Hf$_3$Zr$_3$CoSb$_2$ [P$\bar{6}$2m] was studied in r2SCAN meta-GGA, where its unit cell volume (Z = 1) equals 187.5 Å³.
CrTiMoN$_3$ [P3m1] was studied in DFT (PBE) (remark: doubtful), where its unit cell volume (Z = 2) equals 112.0 Å³.
Within DFT (PBE), ScAl$_2$N$_3$ [P6$_3$mc] is found to have a unit cell volume (12 atoms) of 142.8 Å³.
InSbS2 [C2/m] was studied in r2SCAN meta-GGA, where its unit cell volume (16 atoms) equals 428.7 Å³.
Within HSE06+D3, pyrite-type SiAs$_2$ [Pa$\bar{3}$] is found to have a unit cell volume (Z = 4) of 208.3 Å³ and a volume per atom of 17.36 Å³.
KUSe$_3$ [Pnma] was studied in r²SCAN+rVV10, where its unit cell volume (Z = 4) equals 597.6 Å³.
HPO$_3$ [P2$_1$] was studied in r²SCAN+U+rVV10, where its unit cell volume (10 atoms) equals 107.0 Å³ and its volume per atom equals 10.70 Å³.
PtNi$_3$O$_6$ [R3] was studied in DFT (PBEsol) (remark: not the ground state), where its unit cell volume (hexagonal axes) equals 286.3 Å³ and its number of atoms in the cell equals 30.
Ca$_3$YPd$_4$ [P4/mmm] was studied in r2SCAN meta-GGA, where its unit cell volume (8 atoms) equals 172.9 Å³.
ZrMnFe4 [F-43m] was studied in r2SCAN meta-GGA, where its unit cell volume (24 atoms) equals 331.0 Å³.
VSnTe$_4$ [P3m1] was studied in PBE+D3(BJ), where its unit cell volume (6 atoms) equals 164.9 Å³.
Within DFT (PBEsol), In [I4/mmm] is found to have a unit cell volume (2 atoms) of 51.19 Å³.
Within DFT-LDA, Cd3HgSe4 [R3m] is found to have a unit cell volume (hexagonal axes, 24 atoms) of 664.7 Å³ and a volume per atom of 27.70 Å³.
Within HSE06+D3, Cd$_3$(OH)BrCl$_4$ [R$\bar{3}$m] is found to have a unit cell volume (hexagonal axes, 60 atoms) of 1277 Å³ and a volume per atom of 21.28 Å³.
Within r²SCAN+rVV10, Ba$_4$Cu$_2$Sb$_3$P [Cm] is found to have a unit cell volume of 650.2 Å³, a number of formula units Z of 2 and a volume per atom of 32.51 Å³.
SiSe [Cmc2$_1$] was studied in r²SCAN+D3(BJ), where its unit cell volume equals 194.9 Å³, its number of atoms in the cell equals 8 and its volume per atom equals 24.36 Å³.
CuNi$_3$Zn$_4$ [I4/mmm] was studied in r2SCAN meta-GGA, where its unit cell volume (Z = 2) equals 189.2 Å³.
NbN [Cm] was studied in AM05, where its unit cell volume equals 94.65 Å³, its number of formula units Z equals 4 and its volume per atom equals 11.83 Å³.
Cs$_2$PbCrCl$_6$ [P4/mnc] was studied in r²SCAN+U+rVV10, where its unit cell volume (Z = 2) equals 602.8 Å³.
TeAsI [P2$_1$/m] was studied in r²SCAN+D3(BJ), where its unit cell volume (6 atoms) equals 197.7 Å³ and its volume per atom equals 32.95 Å³.
Within r2SCAN meta-GGA, Co$_3$Si [I4/mmm] is found to have a unit cell volume (8 atoms) of 85.13 Å³ and a volume per atom of 10.64 Å³.
Within DFT (PBEsol), NaLiBi$_2$O$_6$ [R3] is found to have a unit cell volume (hexagonal axes) of 378.9 Å³ and a number of formula units Z of 3.
3R-MoSe$_2$ was studied in rev-vdW-DF2, where its unit cell volume (hexagonal axes) equals 184.2 Å³, its number of formula units Z equals 3 and its volume per atom equals 20.47 Å³.
Within r2SCAN meta-GGA, SnGeTe$_2$ [R$\bar{3}$m] is found to have a unit cell volume (hexagonal axes) of 353.1 Å³ and a number of atoms in the cell of 12.
Ca$_2$ThTe$_4$ [C2/m] was studied in r²SCAN+rVV10, where its unit cell volume (Z = 2) equals 507.2 Å³ and its volume per atom equals 36.23 Å³.
YLuV$_2$O$_8$ [I$\bar{4}$m2] was studied in r²SCAN+D3(BJ)-ATM, where its unit cell volume equals 310.8 Å³ and its number of atoms in the cell equals 24.
Within r2SCAN meta-GGA, Cs$_4$KCuO$_2$Te [P4/mmm] is found to have a unit cell volume of 326.2 Å³, a number of formula units Z of 1 and a volume per atom of 36.24 Å³.
Within rev-vdW-DF2, cubic TiH$_2$ is found to have a unit cell volume (Z = 4) of 85.51 Å³ and a volume per atom of 7.126 Å³.
Within r²SCAN+rVV10, tetragonal YC2 [I4/mmm] is found to have a unit cell volume (6 atoms) of 82.82 Å³.
Within r2SCAN meta-GGA, Mg$_2$NiRu$_3$Sn$_2$ [P$\bar{4}$m2] is found to have a unit cell volume of 122.0 Å³, a number of formula units Z of 1 and a volume per atom of 15.25 Å³.
Within r2SCAN meta-GGA, LaYIrO$_5$ [C2/m] is found to have a unit cell volume (Z = 4) of 465.6 Å³ and a volume per atom of 14.55 Å³.
AlB$_5$N$_3$P$_3$ [Amm2] was studied in rVV10, where its unit cell volume (Z = 2) equals 368.7 Å³ and its volume per atom equals 15.36 Å³.